Simulation summary

OFR2 gives Ti2WRu3Si3 [Amm2] (remark: doubtful: it includes the strain energy of another functional's geometry) a heat of formation of -0.62 eV atom⁻¹.

r2SCAN+rVV10 gives In2La5Te2 [Cmce, No. 64] a heat of formation of -1.12 eV atom⁻¹.

r2SCAN gives CoScAsTe [P3m1, No. 156] a heat of formation of -0.76 eV atom⁻¹.

r2SCAN predicts that Co2TiScSb2 [Pmn2_1, No. 31] has a heat of formation of -0.62 eV atom⁻¹.

r2SCAN gives Sc3Zr2TaN6 [C2/m] a heat of formation of -1.96 eV atom⁻¹.

r2SCAN gives Li3Ce3PuS8 [R-3m] a heat of formation of -2.00 eV atom⁻¹.

HSE06 predicts that Zr6Ti4AgAu [I4/mmm] has a heat of formation of -0.06 eV atom⁻¹.

PET-MAD-S 1.6+D3(BJ) (machine-learned potential) gives AsAt3 [R-3] a heat of formation of -0.31 eV atom⁻¹.

r2SCAN gives Zr6Pd16Si7 [Fm-3m] a heat of formation of -0.83 eV atom⁻¹.

r2SCAN+U+rVV10 gives NaNi4(CO3)3(OH)3·3H2O [P6_3, No. 173] a heat of formation of -1.34 eV atom⁻¹.

r2SCAN+rVV10 predicts that NiAgTe2 [R-3m, No. 166] has a heat of formation of -0.10 eV atom⁻¹.

PET-OMAD-S (machine-learned potential) predicts that Ga5NP3As [Imm2, No. 44] has a heat of formation of -0.30 eV atom⁻¹.

r2SCAN predicts that YPO4 [P-4m2] (no spin) has a heat of formation of -3.11 eV atom⁻¹.

r2SCAN gives PtRuCrW [Pmmm, No. 47] a heat of formation of -0.11 eV atom⁻¹.

HSE06 predicts that Hg4S3Te [Amm2, No. 38] has a heat of formation of -0.19 eV atom⁻¹.

r2SCAN predicts that PdScSi [Pnma, No. 62] has a heat of formation of -1.01 eV atom⁻¹.